First-principles data

When interstitial S in SrAl2S4 [Fddd] (in the growth that favours it most) is calculated with r²SCAN with HSE06 band edges, the energy of formation for net charge +2 with the electron chemical potential at the VBM is -0.28 eV, the energy of formation for net charge +1 with the electron chemical potential at the VBM is 0.28 eV, the energy of formation for net charge 0 with the electron chemical potential at the VBM is 1.01 eV, the energy of formation for net charge -1 with the electron chemical potential at the VBM is 4.04 eV and the energy of formation for net charge -2 with the electron chemical potential at the VBM is 6.21 eV.
When Be on B's site in Li3BS3 [Pnma] (in the growth that favours it most) is calculated with r²SCAN with HSE06 band edges, the energy of formation for net charge +1 with the electron chemical potential at the VBM is 0.81 eV, the energy of formation for net charge 0 with the electron chemical potential at the VBM is 1.18 eV and the energy of formation for net charge -1 with the electron chemical potential at the VBM is 2.53 eV.
We ran r²SCAN with HSE06 band edges on the point defect F_O in monoclinic wolframite ScNbO4 (Wyckoff position 4g (0.28, 0.39, 0.06), chemical potential limit giving the lowest defect formation energy) (remark: further charges may be stable) and found that its energy of formation for net charge +1 with the electron chemical potential at the VBM is -3.43 eV, its energy of formation for net charge 0 with the electron chemical potential at the VBM is 0.86 eV and its energy of formation for net charge -1 with the electron chemical potential at the VBM is 5.66 eV.
When the point defect N_i in tetragonal CaCuN (calcium copper nitride) [P4_2/mmc, #131] (optimal growth conditions for forming the defect) is calculated with r²SCAN with HSE06 band edges (remark: further charges may be stable), the energy of formation for net charge 0 with the electron chemical potential at the VBM is 3.44 eV, the energy of formation for net charge -1 with the electron chemical potential at the VBM is 4.13 eV, the energy of formation for net charge -2 with the electron chemical potential at the VBM is 5.75 eV and the energy of formation for net charge -3 with the electron chemical potential at the VBM is 7.88 eV.